Nd2O2Se (01-11) (P-3m1)/SnO (001) (P4/nmm) interface
functional: r2SCAN+rVV10
work of separation: 0.43 J/m^2
d_min (film–substrate): 3.29 Å
potential step due to the interface dipole: 0.34 eV

La2AmO5 (C2/c)
functional: r2SCAN meta-GGA
convex hull distance ΔE_hull: 16 meV/atom
cohesive energy (E_coh): 6.49 eV atom⁻¹
density: 7.59 g/cm3
SOC-corrected formation energy: -3.496 eV atom⁻¹

MgTaCo4 (F-43m)
functional: r2SCAN meta-GGA
reflectance at 450 nm: 55 %
reflectance at 550 nm: 55 %
reflectance at 633 nm: 59 %
reflectance at 650 nm: 60 %

TiNi (P31m), at 4 GPa
functional: DFT (PBEsol)
net magnetization: 0.00 μB/atom

TlScS2 (P63/mmc)
functional: r2SCAN meta-GGA
zz component of the Tl electric-field-gradient tensor in its principal axis system: -10.1 ×10²¹ V/m²
thallium electric field gradient (EFG) asymmetry parameter: 0.00
zz component of the Sc electric-field-gradient tensor in its principal axis system: 0.38 ×10²¹ V/m²
scandium electric field gradient (EFG) asymmetry parameter: 0.00
Sc NQCC (absolute value): 2.01 MHz
highest ν_NQR(Sc): 0.432 MHz

Bi2EuO4Cl (P4/mmm)
functional: r2SCAN meta-GGA
B0: 74 GPa

CuMn2O4 (Imma)
functional: r2SCAN+U
number of electrons in occupied 3d states per Cu atom: 9.7
occupied Cu 3d band centre relative to EF: -1.68 eV
number of electrons in occupied 3d states per Mn atom: 4.9
occupied Mn 3d band centre relative to EF: -4.94 eV
number of electrons in occupied 2p states per O atom: 5.0
occupied O 2p band centre relative to EF: -4.91 eV

M-type TaLuO4 (C2/c), vanadium atom occupying a tantalum lattice site, in the growth that favours it most
functional: r2SCAN with HSE06 band edges
remark: further charges may be stable
formation energy at the VBM for charge state -1: 3.95 eV
formation energy at the VBM for charge state -2: 8.07 eV

SrNiCuAl (R3m)
functional: DFT (PBEsol)
frequency of the lowest Γ-point optical mode (negative values denote imaginary frequencies): 77.81 cm^-1
ρph(300 K) in the ab plane: 8.835 uOhm cm
phonon-limited electrical resistivity ρc at 300 K: 37.39 uOhm cm
electron-phonon coupling parameter: 0.320
electronic mean free path ℓ at 300 K: 10.03 nm

6H-IrSrO3
functional: r2SCAN meta-GGA
saturation magnetic polarisation Js: 0.18 T
spin polarization at the Fermi level: -79 %

MoWSi2 (P4mm)
functional: HSE06 hybrid DFT
N(E) within ~0.4 eV of EF: 0.257 states/eV per atom

Dy2O6S (C2/c), at 300 K
functional: r2SCAN meta-GGA
a-axis phonon thermal conductivity κph: 2.6 W/(m·K)
b-axis lattice thermal conductivity: 5.3 W/(m·K)
c-axis lattice thermal conductivity: 4.7 W/(m·K)